Calculated properties

- CaBiSeS [R3m, No. 160]: MS2 (remark: doubtful: it includes the strain energy of another functional's geometry) formation energy -0.97 eV/atom
- Sc₄Ru₂ZnGa [R3̄m, No. 166]: PBEsol lowest zone-center optical phonon frequency (negative if imaginary) 79.50 cm⁻¹
- Cr₄IrRhSi₂ [P4̄m2, No. 115]: PBEsol (remark: doubtful) formation energy -0.28 eV/atom
- Mo2C [P-31m], at 600 K: r2SCAN phonon frequency at 50% of cumulative κ_lat (grain size 100 nm) 114 cm⁻¹, phonon frequency at 90% of cumulative κ_lat (grain size 100 nm) 227 cm⁻¹
- Tl₆SeO₁₂ [R3̄, No. 148]: r2SCAN interband absorption onset energy 0.30 eV, solar-weighted absorptance of an optically thick sample 80 %, visible light transmission (VLT) through a 10 nm film 74 %, hyperbolic bandwidth 0.00 eV, average interband ε₂ between 800 and 2500 nm 1.2
- La-doped Al₂O₃ glass (20 cation % La): r²SCAN+rVV10 (remark: a learned potential made the glass) mass density (ρ) 3.946 g/cm³, Young's modulus 117.812 GPa, mean cationic coordination number ⟨CN⟩ 5.004, bond length (mean) 2.011 Å, ΔEf -3.342 eV/atom
- Ba3Zr2S6 [R-3c]: r²SCAN+rVV10 G-modulus 34.6 GPa, Young's modulus 87.3 GPa, negative ratio of transverse to axial strain 0.26, calculated density 4.67 g/cm³, inverse volume compressibility 60.4 GPa, universal elastic anisotropy index 0.14
- Hg₂SbF₅ [P1, No. 1]: r²SCAN+rVV10 hole mass 12° off [111̄] 0.63 m0, hole mass 10° off [011] 1.6 m0, hole mass 14° off [11̄0] 5.4 m0
- Ir2Ni [Cmcm]: AM05 density of states within about 0.2 eV of the Fermi energy 1.196 states/eV per atom
- HPbOI [C2/m, No. 12], 2D sheet, 2 layers thick: r²SCAN+rVV10 cleavage energy 0.48 J/m2
- MoPd₆Zn [P4/mmm, No. 123]: MACE-MPA-0 (machine-learned potential) formation energy -0.23 eV/atom
- Ag₂PS₃ [P2₁2₁2₁, No. 19]: r²SCAN shifted to the HSE06 gap theoretical optical absorption onset relative to Eg 0.29 eV, direct optical absorption onset E_onset at 10 μm⁻¹ 3.34 eV, direct-transition absorption coefficient α(589 nm) 0.00 per μm, ideal solar conversion efficiency of a 0.5 micron thick PV cell without phonon-assisted absorption 6.1 %
- Mg2Sn2As3P [C2]: r2SCAN G-modulus 26 GPa, Young's modulus 68 GPa
- SrPdBi [Pnma, No. 62]: r²SCAN+rVV10 volume 26.0 Å^3/atom
- SrGa₂P₂ [R3̄m, No. 166]: r²SCAN with spin–orbit coupling (remark: The undoped crystal's own electrons and holes change the coefficient by 10 μV/K or more up to 10¹⁸ per cm³ at 600 K and up to 10¹⁹ at 900 K, and the second set's often at heavier doping and lower temperature too. Those values hang on the gap, and on giving electrons and holes the same relaxation time. r2SCAN usually makes a gap too narrow. HSE06 gives these bands a gap of 0.56 eV) intrinsic S at T = 300 K (DOS scattering model) 489 uV/K, intrinsic S at T = 600 K (DOS scattering model) 255 uV/K, intrinsic S at T = 900 K (DOS scattering model) 179 uV/K
- Al₂Mo₃O₁₂ [Pbcn, No. 60]: HSE06 theoretical bandgap energy 5.27 eV
- HfZrAu [I4mm]: r2SCAN formation energy -0.46 eV/atom
- WMoSe₄ [Cmm2, No. 35]: r²SCAN+rVV10 (remark: elastically unstable) elastic modulus c11 190 GPa, elastic modulus c12 17.0 GPa, elastic modulus c13 43.7 GPa, elastic modulus c22 42.0 GPa, elastic modulus c23 6.9 GPa, elastic modulus c33 190 GPa
- ZrPtAl [P6̄2c, No. 190]: r2SCAN Im ε_inter at ħω = 3 eV 12, Im ε_inter at ħω = 5 eV 11
- PtCu₅Zn₄ [C2/m, No. 12]: r2SCAN resistivity–mean free path product along the worst axis 10.1 ×10⁻¹⁶ Ω m²
- ZnPdTeO₆ [P3̄1c, No. 163], T = 300 K: r2SCAN lattice contribution to the thermal conductivity along a within one grain of size 100 nm 7.0 W/mK, phonon thermal conductivity in the b direction inside one 100 nm grain 7.0 W/mK, κL along c in a single 100 nm grain 3.8 W/mK
- CrAg2 [I4/mmm]: PET-OMat-S (machine-learned potential) largest normal-mode wavenumber at the simulation cell's Brillouin-zone center 185.0 cm⁻¹
- CsBSe2 [C2/c]: r²SCAN+rVV10 shifted to the HSE06 gap zero-frequency electronic refractive index 2.10, clamped-ion dielectric permittivity ε(∞) 4.41, index of refraction at 589 nm 2.17, long-wavelength refractive-index anisotropy 0.196, birefringence at 589 nm 0.222, constringence 21
- TlSrSeCl [R3m, No. 160]: r²SCAN+rVV10 hole effective mass mh* in the (001) plane 1.8 m0, hole effective mass along [001] 0.62 m0
- Cu₄B₉Se₉ [P1̄, No. 2]: r2SCAN total magnetic moment per atom 0.00 μB/atom
- K₃PrPm₂O₆ [C2/m, No. 12]: r2SCAN (remark: 4f levels left out) distance to the convex hull 1 meV per atom, calculated density 5.05 g/cm³
- Ba₂RhZrO₆ [Fm3̄m, No. 225]: r2SCAN Curie temperature 242 K, magnetic ordering temperature in the mean-field approximation 310 K, Weiss temperature θW 310 K, energy span of the magnon dispersion 220 meV
- BaZn₂SiGe [Imm2, No. 44]: r2SCAN density of states within about 0.2 eV of the Fermi energy 0.235 states/eV per atom, Drude ħω_p (rms average over x, y and z) 3.749 eV, orientationally averaged ρλ figure of merit 26.49 10⁻¹⁶ Ω m²
- monoclinic Ga₂O₃, gallium self-interstitial: HSE06 μ_spin(q = +3) 0 μB, μ_spin(q = +1) 0 μB
- Pb₄Mg₂S₃Se₃ [C2/m, No. 12], using the Pb₄Cd₂S₃Se₃ cell parameters: PBEsol lowest zone-center optical phonon frequency (negative if imaginary) -80.23 cm⁻¹
- Nb₃CN₂ [Amm2, No. 38]: r2SCAN a 2.925 Å, b-axis lattice constant 9.212 Å, c lattice constant 5.220 Å, calculated density 7.525 g/cm³, average distance from each atom to its closest neighbor 2.094 Å, N–neighbour distance averaged over the 5 closest atoms 2.157 Å
- CuBO₂ [I4̄2d, No. 122], silicon substituting for boron, optimal growth conditions for forming the defect: r²SCAN with HSE06 band edges (remark: further charges may be stable) defect formation energy with EF halfway between the VBM and CBM 1.73 eV